Computed values

[r²SCAN+rVV10] AmCrO₆ (C2, No. 5): effective hole mass in the layer plane = 4.9 m₀, m_h* (DOS) = 6.2 m₀, effective valence band density of states (300 K) = 3.8e+20 per cm³, splitting between the top valence band and the next same-spin band = 0.20 eV, energy separation between the spin-up and spin-down valence-band maxima = 0.28 eV
[r²SCAN+U+rVV10] V2Te2O7F2 (P-1): effective hole mass in the layer plane = 8.6 m₀, m_h* (DOS) = 9.8 m₀, effective valence band density of states (300 K) = 7.7e+20 per cm³, splitting between the top valence band and the next same-spin band = 0.00 eV, energy separation between the spin-up and spin-down valence-band maxima = 1.36 eV